ZnPt2TiLa (space group I-4m2); r²SCAN; cohesive energy including spin-orbit coupling: 4.98 eV atom⁻¹
Na3Ca3OsO8 (space group R-3m); r²SCAN; cohesive energy including spin-orbit coupling: 4.85 eV atom⁻¹
Ir2LuK3O9 (space group P6_3/mmc); r²SCAN; cohesive energy including spin-orbit coupling: 4.72 eV atom⁻¹